DFT results

r2SCAN, corrected for spin-orbit coupling run on CsGeI3 (space group R3m) finished: enthalpy of formation = -0.9 eV atom⁻¹
r²SCAN run on ZnB₃O₇H₃ (space group P2₁/c) finished: enthalpy of formation = -2.0 eV atom⁻¹